DFT results

Q: What does r²SCAN give for Rb2ZnSnSe4 (Fddd, No. 70)?
A: The G-modulus is 6 GPa and the Young's modulus is 16 GPa.

Q: What does r²SCAN give for KEuMo2O8 (P-1, No. 2)?
A: The G-modulus is 27.9 GPa, the Young's modulus is 71.1 GPa, the Poisson ratio is 0.27, the theoretical density is 4.88 g cm⁻³, the bulk modulus of elasticity is 51.1 GPa and the universal anisotropic index is 0.38.

Task: estimate the r²SCAN result for CoNi3 (P6_3/mmc, No. 194).
Answer: G-modulus 80 GPa

Task: estimate the r²SCAN result for Mg3AgIn2 (P4/mmm, No. 123).
Answer: G-modulus 9.9 GPa, Young's modulus 28.1 GPa, Poisson ratio 0.41, theoretical density 5.37 g cm⁻³, bulk modulus of elasticity 52.2 GPa and universal anisotropic index 7.4

Task: estimate the r²SCAN result for Zr3P (P4_2/n, No. 86).
Answer: G-modulus 69 GPa and Young's modulus 176 GPa

Task: estimate the r²SCAN result for LaRhIn (P-62m, No. 189).
Answer: G-modulus 25 GPa and Young's modulus 70 GPa

Q: What does r2SCAN+U give for MnZr2TaO8 (C2/m, No. 12)?
A: The G-modulus is 96.1 GPa, the Young's modulus is 249 GPa, the Poisson ratio is 0.29, the theoretical density is 6.27 g cm⁻³, the bulk modulus of elasticity is 199 GPa and the universal anisotropic index is 1.5.

Q: What does r2SCAN+U give for Sr12Co10O27 (P1, No. 1)?
A: The G-modulus is 48 GPa and the Young's modulus is 124 GPa.